Mn₅FeGe₂ in Amm2
functional: DFT-PBEsol
remark: another spin order may be lower
total moment μ_tot: 9.19 μB per formula unit

VOs3BeB7 in P63mc
functional: DFT-r2SCAN
total magnetic moment: 0.00 μB per formula unit

LaRh3Be2 in P6/mmm
functional: DFT-r2SCAN
total spin moment: 0.00 μB per formula unit

La5TiSe4 in I4/m
functional: DFT-HSE06
remark: another spin order may be lower
total spin moment per formula unit: 5.64 μB

Ni₂MnGa in I4/mmm
functional: WC
net magnetic moment: 4.07 μB per formula unit

BaFe₂HfO₆ in P4/mmm
functional: DFT-PBE
remark: another spin order may be lower
net magnetic moment: 4.15 μB/formula unit

Ca₂BiH₂ in I4/mmm
functional: DFT-PBEsol
total magnetic moment: 0.00 μB/formula unit

Fe₅B₂ in Cmmm
functional: DFT-r2SCAN
total magnetic moment per formula unit: 12.22 μB

L12 Fe3Pt in Pm-3m
functional: PBEsol+SOC
magnetic moment per formula unit: 8.21 μB

Cs₃TlF₆ in Fm3̄m
functional: DFT-PBEsol
net moment: 0.00 μB/formula unit

TaMoCo5Cu in P4/mmm
functional: r²SCAN+rVV10
remark: another spin order may be lower
net magnetic moment per f.u.: 0.97 μB

Sn₄As₂Se in I4/mmm
functional: r²SCAN+rVV10
magnetic moment: 0.00 μB per formula unit